First-principles data

Calculations on Ir7Zn5B3 (#51) with r2SCAN yield an electrons per atom (filled shells, Ir 5d) of 8.2, a band centre from the Fermi level (filled shells, Ir 5d) of -3.23 eV, an electrons per atom (filled shells, Zn 3d) of 10, a band centre from the Fermi level (filled shells, Zn 3d) of -7.31 eV, an electrons per atom (filled shells, B 2p) of 2.6 and a band centre from the Fermi level (filled shells, B 2p) of -5.43 eV. Calculations on Ti2Co2Zn (#127) with r2SCAN yield a shear modulus of 56.3 GPa, a Young's modulus of 149 GPa, a Poisson ratio of 0.33, a density of 6.88 g/cm³, a hydrostatic bulk modulus of 142 GPa and a universal anisotropy index of 0.12. With HSE06 + spin-orbit coupling, we obtain for Ag2ZnSnTe2S2 (#42) a undoped conductivity over relaxation time (c, 300 K) of 0.0099 ×10¹⁸ per Ω m s, a undoped conductivity over relaxation time (c, 600 K) of 0.28 ×10¹⁸ per Ω m s and a undoped conductivity over relaxation time (c, 900 K) of 0.96 ×10¹⁸ per Ω m s. With r2SCAN, we obtain for LaCuAl11 (#12) an energy of formation of -0.2 eV per atom. With r2SCAN, we obtain for the (11-20) CuSi64 surface (#166) (16 Si termination above CuSi16) a work function of 5.0 eV. With r2SCAN, we obtain for the (001) CaCo2Ge2 surface (#139) (Ca termination above Ge) a work function of 2.7 eV. Calculations on RuPSe (#14) (600 K) with r2SCAN yield a median free path (heat carriers) of 45 nm, a median speed (heat carriers) of 3.5 km/s and a median lifetime (heat carriers) of 12 ps. With r2SCAN, we obtain for LaAu4Si2 (#65) an electrons per atom (filled shells, La 5d) of 2.3, a band centre from the Fermi level (filled shells, La 5d) of -3.15 eV, an electrons per atom (filled shells, La 4f) of 0.2, a band centre from the Fermi level (filled shells, La 4f) of -2.49 eV, an electrons per atom (filled shells, Au 5d) of 9.6 and a band centre from the Fermi level (filled shells, Au 5d) of -5.08 eV. Calculations on a-Al0.5Y0.28Sc0.13La0.09O1.5 with r²SCAN+rVV10 (remark: a learned potential made the glass) yield an electronic dielectric constant of 3.46 and a static dielectric constant of 14.2. Calculations on Cd6S2Se3Te (#6) (+1.6% axial strain in the [001] direction) with r2SCAN yield a volume of 29 Å³ per atom. Calculations on Rb2CrSnF6 (#12) with r²SCAN+U yield a net moment of 0.0 μB per atom. Calculations on RbTh2(PO4)3 (#15) with r²SCAN shifted to the HSE06 gap yield a refractive index at 589 nm (at 32° from c) of 1.71, a refractive index at 589 nm (along b) of 1.74 and a refractive index at 589 nm (at 44° from a) of 1.75.